Computed values

crystal  symmetry  case  method  remark  result
monoclinic Ag3PdSc3O8  No. 12  -  DFT (r2SCAN)  -  E above hull 70 meV/atom; cohesive energy Ec 5.20 eV atom⁻¹; ρ 5.40 g/cm^3
Y3RuSi3  Pnma  -  DFT (r2SCAN)  -  mean atomic volume 20.0 Å³ per atom
Cr0.25V0.75B  Cmcm  random alloy  DFT (r2SCAN)  -  mean nearest-neighbour Cr–B distance 2.22 Å; mean nearest-neighbour V–B distance 2.23 Å
tetragonal Sr2NiMoO6 (strontium nickel molybdate)  No. 87  -  r²SCAN+U, with HSE06's ε∞  -  highest optical phonon frequency for q → 0 including the nonanalytic term 819 cm-1
Cu2ZnSiTe4(001) [I-42m]/LaAsTe(101) [Pnma] heterojunction  -  -  r²SCAN+rVV10 with HSE06 band edges  -  CBO (Cu2ZnSiTe4 relative to LaAsTe) 0.40 eV
monoclinic Zr2TiNi2Pd2As4  No. 6  -  DFT (r2SCAN)  -  elastic stiffness constant C11 200 GPa; elastic stiffness constant C12 106 GPa; elastic stiffness constant C13 91.2 GPa; elastic stiffness constant C22 214 GPa; elastic stiffness constant C23 104 GPa; elastic stiffness constant C33 252 GPa
a-Si25Te50S25  -  -  r²SCAN+rVV10  a learned potential made the glass  mean Born effective charge (BEC) on sulfur atoms -1.55 e; mean Born effective charge (BEC) on silicon atoms 2.29 e; mean Born effective charge (BEC) on tellurium atoms -0.37 e
cubic ScAgCuSi  No. 216  -  LAK  -  electronic density of states near the Fermi level (within about 0.2 eV) 0.288 states/eV per atom; Fermi velocity averaged over the Fermi surface 7.830 10⁵ m/s
alpha-trititanium pentoxide  -  -  r²SCAN+U  -  max. atomic moment 0.69 μ_B; saturation magnetization 0.00 T; energetic preference for ferromagnetism over the lowest-lying alternative ordering -3 meV per magnetic atom
triclinic CsBe2MnCl8  No. 2  -  hybrid DFT (HSE06)  -  largest magnitude of the magnetisation integrated over one Mn-centred atomic sphere 3.83 μ_B
CeThIr2P2  P-3m1  -  DFT (r2SCAN)  -  ħω_p 2.15 eV; root mean square (RMS) electron velocity on the Fermi surface 2.38 ×10⁵ m/s; figure of merit ρ0λ 29.7 ×10⁻¹⁶ Ω m²; smallest intraband plasma frequency 1.83 eV; largest principal value of ωp 2.30 eV; best-axis ρλ 26.4 ×10⁻¹⁶ Ω m²
tetragonal CuHg2BS4  No. 82  Eu atom occupying a Hg lattice site (Eu_Hg), growth environment most conducive to this defect, lattice site 2c (0, 0.5, 0.25)  r²SCAN with HSE06 band edges  further charges may be stable  formation energy ΔEf with the Fermi level at the center of the bandgap 0.72 eV
hexagonal PbGe5Se6  No. 189  -  hybrid DFT (HSE06)  -  formation energy from the elements -0.07 eV atom⁻¹
ScAlGe2  P4/mmm  -  DFT (r2SCAN)  -  Sc 3d orbital occupancy per atom 2.1; centre of gravity of the occupied Sc 3d states with respect to the Fermi energy -2.71 eV; Al 3p orbital occupancy per atom 2.0; centre of gravity of the occupied Al 3p states with respect to the Fermi energy -4.84 eV; Ge 4s orbital occupancy per atom 1.5; centre of gravity of the occupied Ge 4s states with respect to the Fermi energy -8.43 eV
BiSb7Te12  C2/m  Bi vacancy, in the growth that favours it most  r²SCAN+rVV10 with HSE06 band edges  -  formation energy ΔEf with the Fermi level at the center of the bandgap -0.16 eV
monoclinic La4RhCu  No. 11  -  DFT (r2SCAN)  -  magnetic moment 0.00 μB/atom